Computed values

Crystal & Symmetry & Functional & Result \\
\hline
cubic perovskite RbPbCl3 & - & r2SCAN+rVV10 & cell volume (5 atoms) 176.8 Å³ \\
double perovskite Sr2AlTaO6 & - & PET-OMat-S (machine-learned potential) & cell volume (40 atoms) 485.8 Å³ \\
Zn2SSe & R3m & PET-OMAD-S (machine-learned potential) & cell volume (hexagonal axes) 249.0 Å³; number of formula units Z 3 \\
α-PdSn2 & - & vdW-DF-cx & cell volume (Z = 16) 1035 Å³; volume per atom 21.57 Å³ \\